DFT results

When GaMg₁₄V in Amm2 is calculated with r²SCAN, the average volume per atom is 21 Å3/atom.
When CdEr₂Ge₂ in P4/mbm is calculated with r²SCAN, the Ge 4p PDOS per atom integrated over occupied states is 3.2 and the occupied Ge 4p band centre relative to EF is -3.03 eV.
We ran r²SCAN on SrCa2ZnO4 in Cmcm and found that its non-SOC r2SCAN band gap is 3.65 eV.
We ran dielectric-dependent PBE0 on Si₀.₉Mg₀.₁O₁.₉ in contact with 4H-SiC (remark: a learned potential made the glass) and found that its calculated electronic band gap of the insulating layer is 8.869 eV.
When KRaBP2O8 in Cc is calculated with r²SCAN, the average atomic basin volume of potassium from Bader analysis is 20.5 Å^3, the average atomic basin volume of radium from Bader analysis is 29.2 Å^3, the average atomic basin volume of boron from Bader analysis is 1.1 Å^3, the average atomic basin volume of phosphorus from Bader analysis is 2.9 Å^3 and the average atomic basin volume of oxygen from Bader analysis is 16.6 Å^3.
We ran r²SCAN+rVV10 on cubic elpasolite Cs₂EuF₆Na (remark: the magnetic order is undecided) and found that its magnetic moment is 0.6 μ_B/atom.
When CaEuGe₂Zn₂ in P3̄m1 is calculated with r²SCAN, the saturation magnetic polarisation Js is 0.62 T and the spin polarisation P(EF) is 88 %.
When La₃OSn in Pm3̄m is calculated with r²SCAN+rVV10, the bulk elastic modulus is 78 GPa.
We ran r²SCAN on caesium permanganate (CsMnO₄) in Pnma and found that its high-frequency dielectric constant ε∞ is 2.74, its lattice contribution to the permittivity ε_latt is 2.97, its real part of the refractive index is 1.66, its optical anisotropy Δn is 0.016, its R (below Eg) is 0.061 and its electronic part of the polarisability (αel) is 10.1 Å³ per formula unit.
We ran r²SCAN on K2UO3S in Immm and found that its effective mass of electrons is 32.00 m_e.
When CeIr₃ in R3̄m is calculated with r²SCAN, the product of resistivity and electron mean free path along the least favourable axis is 24.1 ×10⁻¹⁶ Ω m² and the current spin polarisation P is -12 %.
We ran HSE06 on Ge₂NiO₆Zn in P2₁/c and found that its largest absolute integrated magnetization in any Ni atomic sphere is 1.73 μB.